Simulation summary

With DFT-r2SCAN, we obtain for HoCoGe [Pnma] a smallest zone-centre mode Grüneisen parameter γ_i (ω > 50 cm⁻¹) of 0.39, a Gruneisen parameter of the highest-frequency Gamma-point phonon of 1.87, a pressure coefficient of the highest zone-center phonon frequency of 4.79 cm⁻¹ per GPa, a highest zone-centre vibrational wavenumber excluding the longitudinal-optical (LO) shift of 221 cm⁻¹, a pressure-induced shift rate of the highest-frequency Raman peak of 4.79 cm⁻¹ per GPa and a bulk modulus K under hydrostatic loading of 86 GPa.